Computed values

Ca2GaSi (P2_1/m, #11) | r2SCAN | D(EF): 0.37 per eV per atom
Mg2Pt3Sn2 (R3m, #160) | r2SCAN | D(EF): 0.38 per eV per atom
LaMg11Cu (C2/m, #12) | r2SCAN | D(EF): 0.38 per eV per atom
Ru2MoGe (P4/mmm, #123) | r2SCAN | D(EF): 0.62 per eV per atom
LaFePdSb2 (P21/m) | r2SCAN | D(EF): 0.39 per eV per atom
LiY4Ru3 (P4/mmm) | r2SCAN | D(EF): 0.40 per eV per atom
Ca2LaRh (Pnma, #62) | r2SCAN | D(EF): 0.55 per eV per atom
Sc6NiRh5 (Immm, #71) | r2SCAN | D(EF): 0.50 per eV per atom